DFT results

formula; symmetry; system; functional; isotropic average of the lattice thermal conductivity at 300 K at the r2SCAN level [W/(m K)]; minimum over directions of the lattice thermal conductivity κl at 300 K from r2SCAN Boltzmann transport [W/(m K)]; κph anisotropy ratio (max/min, 300 K, r2SCAN-BTE); average frequency-normalised phonon linewidth at 300 K (Boltzmann transport, r2SCAN) [%]; proportion of κL due to wave-like phonon tunnelling at 300 K (Boltzmann equation, r2SCAN) [%]
CuGaSi2As4; I-4, no. 82; temperature: 300; Boltzmann equation in r2SCAN; 27.4; 25.95; 1.08; 0.43; 0.26